First-principles data

Compound, Symmetry, Case, Theory, Remark, Result, experimental value
tetragonal Ga2BeS4, "I-42m, no. 121", -, r2SCAN shifted to the HSE06 gap, -, n⊥c (λ = 589 nm) 2.41; index of refraction along c at a wavelength of 589 nm 2.45, -
monoclinic Pd3RbO6, "C2/m, no. 12", -, r2SCANh, the magnetic order is undecided, highest magnetic moment on any atom 0.57 μ_B; saturation magnetization 0.00 T; FM stabilisation energy against the most favourable competing order -1 meV per magnetic atom, -
Mg14CuSn, P-6m2, -, r2SCAN, -, optical reflectivity R at 450 nm 86 %; optical reflectivity R at 550 nm 87 %; optical reflectivity R at 633 nm 87 %; optical reflectivity R at 650 nm 87 %, -
monoclinic MoCoSr2O6, "C2/m, no. 12", "(20-1) face, outermost layer half a plane of Co, subsurface O", r2SCAN+U, -, atom-projected moment m of the Co atoms closest to the surface 2.32 μ_B, -
ZrCo2Al, P4/mmm, P4/mmm order with 33% unlike pairs, EAM (force field), -, energy difference ΔE with respect to the Fm-3m ordered configuration -33.86 meV atom⁻¹, -
tetragonal NiKF2Cl2, "P4/mmm, no. 123", -, PET-OMat-S (machine-learned potential), -, bulk modulus K 41 GPa, -
orthorhombic Co2BiAgF8, "Cmmm, no. 65", -, r2SCAN+U shifted to the HSE06 gap, -, "threshold energy for direct absorption of 1 per micrometer 4.20 eV; calculated onset energy in excess of the band gap Eg 0.27 eV; threshold energy for direct absorption of 10 per micrometer 5.71 eV; coefficient of direct absorption for 589 nm light 0.00 per μm; ideal solar cell efficiency η (thickness L = 0.5 μm, direct absorption) 0.0 %", -
cubic SnAs2, "Pa-3, no. 205", -, r2SCAN+rVV10, -, N(EF) 0.28 per eV per atom, -
tetragonal CdPb2S3, "I4/mmm, no. 139", "(110) biaxial strain, ε∥ = +1.5%, ε⊥ = 0", r2SCAN, -, calculated min. direct gap 1.376 eV, -
Hf2NbZn, P4/mmm, -, r2SCAN, -, Drude plasma energy ħΩ_p 4.19 eV; root mean square (RMS) electron velocity on the Fermi surface 4.49 ×10⁵ m/s; electrical resistivity times electron MFP 13.8 ×10⁻¹⁶ Ω m²; smallest intraband plasma frequency 3.86 eV; ħω_p (max) 4.77 eV; ρλ along the most favorable axis 10.6 ×10⁻¹⁶ Ω m², -
Cu2CdGeTe2S2, Fmm2, electrons, HSE06+SOC, -, absolute Seebeck coefficient S(T = 600 K) at doping level N = 1e+18 cm⁻³ -441 uV/K; absolute Seebeck coefficient S(T = 600 K) at doping level N = 1e+19 cm⁻³ -251 uV/K; absolute Seebeck coefficient S(T = 600 K) at doping level N = 1e+20 cm⁻³ -100 uV/K, -
monoclinic SnPdSe4, "C2/m, no. 12", holes, HSE06+SOC, -, (PF/τ)_max (300 K) 2.9 ×10¹⁰ W/(m K² s); (PF/τ)_max (600 K) 8.0 ×10¹⁰ W/(m K² s); (PF/τ)_max (900 K) 13 ×10¹⁰ W/(m K² s), -
orthorhombic Au7Cu2Pd3, "Fmmm, no. 69", -, r2SCAN, -, average partial charge on palladium by Bader partitioning 0.03 e; average partial charge on copper by Bader partitioning 0.41 e; average partial charge on gold by Bader partitioning -0.13 e, -
La6RuIr2Pd, R3, -, r2SCAN, -, La-5d N(EF) per eV per La atom 0.47; La-4f N(EF) per eV per La atom 0.048; Ru-4d N(EF) per eV per Ru atom 0.20; Ir-5d N(EF) per eV per Ir atom 0.12; Pd-4d N(EF) per eV per Pd atom 0.066, -
titanium dioxide-II, "Pbcn, no. 60", -, r2SCANh, -, static dielectric constant 62.2, "TiO2 (phase not stated): static permittivity 90 (ceramic, at 1 MHz)"
orthorhombic Al2Ti, "Cmmm, no. 65", -, r2SCAN+rVV10, -, DOS within ~0.4 eV of EF 0.445 states/eV per atom, -
Zn5Al2S8, I-4m2, -, r2SCAN, -, "softest optical mode frequency at q = 0 (negative if unstable) 66.72 cm⁻¹; Tr(κL)/3 at 300 K 11.35 W/m·K; κL (⊥ c, 300 K) 10.98 W/m·K; κL along the c axis at 300 K 12.08 W/m·K; mean phonon thermal conductivity κph at 300 K, excluding phonon-isotope scattering 11.78 W/m·K", -
orthorhombic Ag3MgBa4, "Pmm2, no. 25", -, r2SCAN, -, ρ × λ (worst axis) 59.7 ×10⁻¹⁶ Ω m², -
tetragonal Sn3AuPd12, "P4/mmm, no. 123", -, r2SCAN, -, interband ε2 averaged over 800–2500 nm 53, -
BaGeO3, P-1, -, r2SCAN, -, volume 17.1 Å³/atom, -
tetragonal IrO2(100) on top of hexagonal Sc2O2S(0001), -, -, r2SCAN+rVV10, this method failed a lab check: work of separation, work of separation (WoS) 2.16 J m⁻², -
triclinic In2ZnSe3S, "P1, no. 1", temp. 300 K, r2SCAN+rVV10, -, frequency below which phonons contribute 50% of κL 34 cm⁻¹; frequency below which phonons contribute 90% of κL 64 cm⁻¹, -
monoclinic Pd2IrLa6, "P21/c, no. 14", -, r2SCAN, -, average partial charge on lanthanum by Bader partitioning 0.94 e; average partial charge on iridium by Bader partitioning -2.02 e; average partial charge on palladium by Bader partitioning -1.82 e, -
monoclinic ZnRh2, "Cm, no. 8", -, r2SCAN, -, first-neighbor distance r(Rh–Zn) 2.61 angstrom; Rh–Rh nearest-neighbor distance 2.62 angstrom, -